C7H5NO5 (P-1), +0.75% biaxial strain in the (001) plane; r2SCAN+D3(BJ); theoretical electronic band gap: 2.74 eV
Ca₂CrF₈ (P1̄); r2SCAN + SOC; net spin magnetization: 0.16 T
CuRhSiS4 (Imma); r2SCAN meta-GGA; energy above hull (E_hull): 0.0 meV atom⁻¹; cohesive energy: 4.38 eV per atom; D_calc: 4.64 g/cc
ScRu6Ga5 (Immm); r2SCAN meta-GGA; stiffness matrix element C44: 116 GPa; stiffness matrix element C55: 80.7 GPa; stiffness matrix element C66: 105 GPa
ordered Mg₀.₂Hg₀.₈Se (I4̄m2); r2SCAN + SOC (remark: The undoped crystal's own electrons and holes change the coefficient by 10 μV/K or more up to 10¹⁹ per cm³ at 300 K, up to 10²⁰ at 600 K and up to 10²⁰ at 900 K, and the second set's often at heavier doping and lower temperature too. Those values, of which some even have their sign reversed, hang on the gap, and on giving electrons and holes the same relaxation time. r2SCAN can close a real gap. HSE06 gives these bands a gap of 0.32 eV); relaxation-time-normalized electrical conductivity of the undoped crystal parallel to the a axis at 300 K: 0.62 ×10¹⁸ per Ω m s; relaxation-time-normalized electrical conductivity of the undoped crystal parallel to the a axis at 600 K: 1.6 ×10¹⁸ per Ω m s; relaxation-time-normalized electrical conductivity of the undoped crystal parallel to the a axis at 900 K: 3.0 ×10¹⁸ per Ω m s; undoped electrical conductivity over relaxation time along the c axis at 300 K: 0.36 ×10¹⁸ per Ω m s; undoped electrical conductivity over relaxation time along the c axis at 600 K: 1.1 ×10¹⁸ per Ω m s; undoped electrical conductivity over relaxation time along the c axis at 900 K: 2.0 ×10¹⁸ per Ω m s
MgRuO₄ (Pnc2), +1.6% biaxial strain in (001), no Poisson relaxation; DFT (PBEsol); lowest Γ-point phonon frequency excluding acoustic modes (imaginary reported as negative): 158.7 cm^-1
ordered W₀.₇₅Mo₀.₂₅S₂ (Imm2), P = 2 GPa; rev-vdW-DF2; atomic volume: 17.3 A^3/atom
CsLiAg4Bi2 (P3m1); r2SCAN meta-GGA; E_form: -0.12 eV per atom
CuMgO₂ (I4₁/amd); r2SCAN+U; E_form: -1.88 eV per atom
P63/mmc Zr(0001) on P63/mmc Li3As(10-10), fit 3; r2SCAN+rVV10 with HSE06 band edges (remark: this method failed a lab check: a barrier's change between two metals on one substrate); Schottky barrier height for electrons: -0.312 eV; Schottky barrier height for holes: 1.39 eV
CuPdF₄ (P2₁/c); r2SCAN meta-GGA; energy above hull (E_hull): 57 meV atom⁻¹; cohesive energy: 3.48 eV per atom; D_calc: 5.21 g/cc
AlSb0.125As0.875/GaSb0.125As0.875 interface, (001) orientation, at the in-plane lattice constant of AlSb0.125As0.875; HSE06 + SOC; conduction band offset (GaSb0.125As0.875 relative to AlSb0.125As0.875): -0.269 eV; valence band offset (AlSb0.125As0.875 relative to GaSb0.125As0.875): -0.519 eV; theoretical band gap Eg of AlSb0.125As0.875: 1.745 eV; theoretical band gap Eg of GaSb0.125As0.875: 0.956 eV